{"compound": "C₁₃H₁₆N₂O₆S", "space_group": "P1, no. 1", "method": "r2SCAN+rVV10 shifted to the HSE06 gap", "direct absorption onset at α = 1 μm⁻¹ [eV]": 3.54, "calculated E_onset − Eg [eV]": 0.02, "direct absorption onset at α = 10 μm⁻¹ [eV]": 4.32, "α_dir(589 nm) [per μm]": 0.00, "ideal solar cell efficiency for a 0.5 μm thick absorber with direct absorption only [%]": 1.0}
{"compound": "NbON", "space_group": "C2/m, no. 12", "method": "r2SCAN shifted to the HSE06 gap", "direct absorption onset at α = 1 μm⁻¹ [eV]": 2.97, "calculated E_onset − Eg [eV]": 0.13, "direct absorption onset at α = 10 μm⁻¹ [eV]": 3.32, "α_dir(589 nm) [per μm]": 0.00, "ideal solar cell efficiency for a 0.5 μm thick absorber with direct absorption only [%]": 4.7}
{"compound": "Tutton salt K₂Ni(SO₄)₂·6H₂O", "method": "r2SCAN+U shifted to the HSE06 gap", "direct absorption onset at α = 1 μm⁻¹ [eV]": 6.73, "calculated E_onset − Eg [eV]": 0.43, "direct absorption onset at α = 10 μm⁻¹ [eV]": 8.92, "α_dir(589 nm) [per μm]": 0.00, "ideal solar cell efficiency for a 0.5 μm thick absorber with direct absorption only [%]": 0.0}
{"compound": "Rb2TlSbF6", "space_group": "R3", "method": "r2SCAN shifted to the HSE06 gap + SOC", "direct absorption onset at α = 1 μm⁻¹ [eV]": 5.06, "calculated E_onset − Eg [eV]": 0.27, "direct absorption onset at α = 10 μm⁻¹ [eV]": 5.21, "α_dir(589 nm) [per μm]": 0.00, "ideal solar cell efficiency for a 0.5 μm thick absorber with direct absorption only [%]": 0.0}
{"compound": "Ba₂Mn(PO₄)₂", "space_group": "P2₁/c, no. 14", "method": "r2SCAN+U shifted to the HSE06 gap", "direct absorption onset at α = 1 μm⁻¹ [eV]": 5.98, "calculated E_onset − Eg [eV]": 0.68, "direct absorption onset at α = 10 μm⁻¹ [eV]": 7.38, "α_dir(589 nm) [per μm]": 0.00, "ideal solar cell efficiency for a 0.5 μm thick absorber with direct absorption only [%]": 0.0}
{"compound": "Sr₂SiSe₄", "space_group": "P2₁/m, no. 11", "method": "r2SCAN+rVV10 shifted to the HSE06 gap", "direct absorption onset at α = 1 μm⁻¹ [eV]": 3.48, "calculated E_onset − Eg [eV]": 0.37, "direct absorption onset at α = 10 μm⁻¹ [eV]": 4.03, "α_dir(589 nm) [per μm]": 0.00, "ideal solar cell efficiency for a 0.5 μm thick absorber with direct absorption only [%]": 1.9}
{"compound": "RbNpI₄", "space_group": "P1̄, no. 2", "method": "r2SCAN+rVV10 shifted to the HSE06 gap", "direct absorption onset at α = 1 μm⁻¹ [eV]": 2.81, "calculated E_onset − Eg [eV]": 0.08, "direct absorption onset at α = 10 μm⁻¹ [eV]": 3.96, "α_dir(589 nm) [per μm]": 0.00, "ideal solar cell efficiency for a 0.5 μm thick absorber with direct absorption only [%]": 6.4}
{"compound": "BaAs2O6", "space_group": "P63/mcm", "method": "r2SCAN shifted to the HSE06 gap", "direct absorption onset at α = 1 μm⁻¹ [eV]": 6.02, "calculated E_onset − Eg [eV]": 0.59, "direct absorption onset at α = 10 μm⁻¹ [eV]": 6.35, "α_dir(589 nm) [per μm]": 0.00, "ideal solar cell efficiency for a 0.5 μm thick absorber with direct absorption only [%]": 0.0}